First-principles data

* intermetallic TiIrPtZn (I-4m2): r2SCAN electrons per atom (filled shells, Zn 3d) 9.9, band centre from the Fermi level (filled shells, Zn 3d) -7.51 eV
* Zr3NiIr2Ga2Al (Amm2): r2SCAN electrons per atom (filled shells, Ga 4s) 1.2, band centre from the Fermi level (filled shells, Ga 4s) -6.98 eV, electrons per atom (filled shells, Ga 4p) 2.4, band centre from the Fermi level (filled shells, Ga 4p) -3.13 eV, electrons per atom (filled shells, Al 3p) 2.3, band centre from the Fermi level (filled shells, Al 3p) -3.17 eV
* Ba6In5N (barium indium nitride) (R-3c): r2SCAN electrons per atom (filled shells, N 2p) 4.7, band centre from the Fermi level (filled shells, N 2p) -1.93 eV
* Mn2Ga (I4/mmm): r2SCAN electrons per atom (filled shells, Mn 3d) 5.6, band centre from the Fermi level (filled shells, Mn 3d) -3.19 eV, electrons per atom (filled shells, Ga 4s) 1.2, band centre from the Fermi level (filled shells, Ga 4s) -7.19 eV, electrons per atom (filled shells, Ga 4p) 2.7, band centre from the Fermi level (filled shells, Ga 4p) -3.82 eV
* BaDy2MnO5 (Pnma): r²SCAN+U electrons per atom (filled shells, Ba 5p) 5.9, band centre from the valence band top (filled shells, Ba 5p) -12.92 eV, electrons per atom (filled shells, Dy 5d) 1.3, band centre from the valence band top (filled shells, Dy 5d) -4.19 eV, electrons per atom (filled shells, Mn 3d) 5.2, band centre from the valence band top (filled shells, Mn 3d) -3.21 eV
* V3SI3Br4 (Cm): r²SCAN+U+rVV10 electrons per atom (filled shells, Br 4p) 5.4, band centre from the valence band top (filled shells, Br 4p) -3.00 eV
* intermetallic LaPdSn2 (Cmcm): r2SCAN electrons per atom (filled shells, La 5d) 2.1, band centre from the Fermi level (filled shells, La 5d) -2.15 eV, electrons per atom (filled shells, La 4f) 0.2, band centre from the Fermi level (filled shells, La 4f) -1.51 eV, electrons per atom (filled shells, Pd 4d) 9.3, band centre from the Fermi level (filled shells, Pd 4d) -3.60 eV
* Ba3PtIn2 (C2/c): r2SCAN electrons per atom (filled shells, Ba 5p) 6.0, band centre from the Fermi level (filled shells, Ba 5p) -14.16 eV, electrons per atom (filled shells, Pt 5d) 9.4, band centre from the Fermi level (filled shells, Pt 5d) -2.72 eV, electrons per atom (filled shells, In 5s) 1.5, band centre from the Fermi level (filled shells, In 5s) -5.31 eV
* NaInSnF6 (sodium indium tin fluoride) (P4_2nm): r2SCAN electrons per atom (filled shells, In 5s) 0.4, band centre from the valence band top (filled shells, In 5s) -6.30 eV, electrons per atom (filled shells, In 5p) 0.6, band centre from the valence band top (filled shells, In 5p) -4.67 eV, electrons per atom (filled shells, Sn 5s) 1.8, band centre from the valence band top (filled shells, Sn 5s) -3.04 eV
* K2Ce(NO3)6 (P2_1/c): r2SCAN electrons per atom (filled shells, K 3p) 6.0, band centre from the valence band top (filled shells, K 3p) -10.88 eV, electrons per atom (filled shells, Ce 5d) 1.4, band centre from the valence band top (filled shells, Ce 5d) -3.80 eV, electrons per atom (filled shells, Ce 4f) 0.9, band centre from the valence band top (filled shells, Ce 4f) -0.67 eV
* intermetallic Ba2Ag3Au (Fmmm): r2SCAN electrons per atom (filled shells, Ba 5p) 6.0, band centre from the Fermi level (filled shells, Ba 5p) -14.23 eV, electrons per atom (filled shells, Ag 4d) 9.9, band centre from the Fermi level (filled shells, Ag 4d) -4.97 eV, electrons per atom (filled shells, Au 5d) 9.9, band centre from the Fermi level (filled shells, Au 5d) -4.46 eV
* Ti3CuAl2N (titanium copper aluminum nitride) (Fd-3m): r2SCAN electrons per atom (filled shells, N 2p) 4.1, band centre from the Fermi level (filled shells, N 2p) -4.93 eV
* ScIrSb (scandium iridium antimonide) (F-43m): r2SCAN electrons per atom (filled shells, Sb 5p) 3.6, band centre from the Fermi level (filled shells, Sb 5p) -3.44 eV
* Sc4GeSe2 (Cmcm): r2SCAN electrons per atom (filled shells, Sc 3d) 1.9, band centre from the Fermi level (filled shells, Sc 3d) -2.25 eV, electrons per atom (filled shells, Ge 4s) 1.5, band centre from the Fermi level (filled shells, Ge 4s) -8.67 eV, electrons per atom (filled shells, Ge 4p) 3.5, band centre from the Fermi level (filled shells, Ge 4p) -2.33 eV
* C20H6F8N6O6 (P-1): r²SCAN+rVV10 electrons per atom (filled shells, N 2p) 3.7, band centre from the valence band top (filled shells, N 2p) -3.51 eV, electrons per atom (filled shells, F 2p) 5.2, band centre from the valence band top (filled shells, F 2p) -5.90 eV
* intermetallic Ba2PtGa5 (Cmcm): r2SCAN electrons per atom (filled shells, Ga 4p) 2.2, band centre from the Fermi level (filled shells, Ga 4p) -2.76 eV
* intermetallic Zr5Mn4Zn (P4/mmm): r2SCAN electrons per atom (filled shells, Zr 4d) 3.4, band centre from the Fermi level (filled shells, Zr 4d) -1.64 eV, electrons per atom (filled shells, Mn 3d) 5.6, band centre from the Fermi level (filled shells, Mn 3d) -2.62 eV, electrons per atom (filled shells, Zn 3d) 9.9, band centre from the Fermi level (filled shells, Zn 3d) -7.14 eV
* SrGeV2O8 (C2/c): r2SCAN electrons per atom (filled shells, O 2p) 4.9, band centre from the valence band top (filled shells, O 2p) -2.02 eV
* Tl2MgVCl6 (P21/c): r²SCAN+U electrons per atom (filled shells, Tl 6s) 2.0, band centre from the valence band top (filled shells, Tl 6s) -4.16 eV, electrons per atom (filled shells, Tl 6p) 0.7, electrons per atom (filled shells, V 3d) 3.6, band centre from the valence band top (filled shells, V 3d) -0.89 eV, electrons per atom (filled shells, Cl 3p) 5.6
* SrPdGeO5 (C2/c): r2SCAN electrons per atom (filled shells, O 2p) 5.0, band centre from the valence band top (filled shells, O 2p) -3.62 eV
* intermetallic La6Ag2In (Immm): r2SCAN electrons per atom (filled shells, In 5s) 1.2, band centre from the Fermi level (filled shells, In 5s) -5.40 eV, electrons per atom (filled shells, In 5p) 2.2, band centre from the Fermi level (filled shells, In 5p) -1.40 eV
* intermetallic Zr3Cr2Ga6 (Pmmn): r2SCAN electrons per atom (filled shells, Ga 4p) 2.2, band centre from the Fermi level (filled shells, Ga 4p) -3.24 eV
* Li4AlRhO6 (C2): r2SCAN electrons per atom (filled shells, Al 3p) 0.6, band centre from the Fermi level (filled shells, Al 3p) -4.73 eV, electrons per atom (filled shells, Rh 4d) 6.7, band centre from the Fermi level (filled shells, Rh 4d) -4.34 eV, electrons per atom (filled shells, O 2p) 5.1, band centre from the Fermi level (filled shells, O 2p) -3.24 eV
* Cs2ZnV3F12 (cesium zinc vanadium fluoride) (R-3m): r²SCAN+U electrons per atom (filled shells, Cs 5p) 6.0, band centre from the Fermi level (filled shells, Cs 5p) -9.26 eV, electrons per atom (filled shells, Zn 3d) 10, band centre from the Fermi level (filled shells, Zn 3d) -6.29 eV, electrons per atom (filled shells, V 3d) 3.1, band centre from the Fermi level (filled shells, V 3d) -2.82 eV